Within r2SCANh, trigonal GaInAg2O4 in P-3m1, no. 164 is found to have a volume of 13 Å³/atom.
orthorhombic InYbEuS4 in Pnma, no. 62 was studied in r2SCAN+rVV10, where its energy of formation equals -1.8 eV/atom.
orthorhombic AlTl3Cl6 in Cmc2_1, no. 36 was studied in r2SCAN+rVV10, where its hole mass (along c) equals 5.2 m_e and its hole mass (along a) equals 9.4 m_e.
Within r2SCAN+rVV10, Ag2HgSnSe4 in Pmn21 is found to have a net moment of 0.0 μB/atom.
Within GGA-PBEsol, monoclinic CuAu2FrSe2 in C2/m, no. 12 (+2% [010] uniaxial strain, lateral dimensions fixed) is found to have a lowest optical phonon at the zone centre (negative if imaginary) of 30.76 cm⁻¹, a mean electronic relative permittivity of 6.169 and a long-wavelength refractive index (mean over directions) of 2.484.
Within r²SCAN, trigonal Ir2CaP2 in P3_221, no. 154 is found to have a mean on site force constant (Ca) of 67 N/m, a mean on site force constant (Ir) of 271 N/m and a mean on site force constant (P) of 269 N/m.
Within PET-OMAD-S (machine-learned potential), monoclinic HfSnS2Se2 in C2, no. 5 (remark: without LO-TO splitting) is found to have a top optical phonon of 309 cm-1.
Within vdW-DF2, tetragonal Hf3Ba4O10 in I4/mmm, no. 139 (+0.75% [100]/[001] shear strain) is found to have an energy relative to the unstrained cell of 0.180 meV/atom and a shear stress of 0.473 GPa.
Within r2SCAN+rVV10, orthorhombic PdTl2Br3F in Amm2, no. 38 is found to have a mean Bader basin volume (Tl) of 29.5 Å³, a mean Bader basin volume (Pd) of 21.1 Å³, a mean Bader basin volume (Br) of 33.5 Å³ and a mean Bader basin volume (F) of 13.8 Å³.
triclinic Mn5O9F in P1, no. 1 was studied in r2SCAN+U+rVV10, where its elastic constant (C11) equals 52.5 GPa, its elastic constant (C12) equals 38.1 GPa, its elastic constant (C13) equals 45.8 GPa, its elastic constant (C22) equals 317 GPa, its elastic constant (C23) equals 69.6 GPa and its elastic constant (C33) equals 275 GPa.
tetragonal Ir3RhCa2P4 in P-4m2, no. 115 was studied in r²SCAN, where its interband ε2 (0.5 eV) equals 52, its interband ε2 (0.75 eV) equals 49, its interband ε2 (1 eV) equals 34, its interband ε2 (1.25 eV) equals 25, its interband ε2 (1.5 eV) equals 22 and its interband ε2 (2 eV) equals 14.
tetragonal PtNiSi2 in P4mm, no. 99 was studied in r²SCAN, where its mean Bader basin volume (Ni) equals 11.9 Å³, its mean Bader basin volume (Pt) equals 19.2 Å³ and its mean Bader basin volume (Si) equals 10.6 Å³.
Within GGA-PBEsol, CdZn2Se3 in P3m1 (remark: doubtful) is found to have a static permittivity of 11.
single-layer WS2 contacted by Mg(10-10) was studied in r2SCAN+rVV10, where its unrelaxed work of separation equals 0.487 J/m², its spacing equals 2.55 Å and its work function of the contact equals 3.74 eV.
monoclinic Bi2Pd2Sr in P2_1/m, no. 11 was studied in r2SCAN+rVV10, where its width of hyperbolic range equals 0.00 eV and its mean interband ε2 from 800 to 2500 nm equals 34.
Within SCAN+rVV10, Pd2Au8InSn in P-1 (remark: doubtful: it includes the strain energy of another functional's geometry) is found to have an energy of formation of -0.2 eV/atom.